Simulation summary

Compound; Symmetry; Theory; ΔE_mix vs. Cm Cd3Hg3Se2Te4 and Cm Cd3Hg3Se2S4 [meV/atom]
monoclinic Cd3Hg3Se2Te3S; Cm; r2SCAN+rVV10; 10.31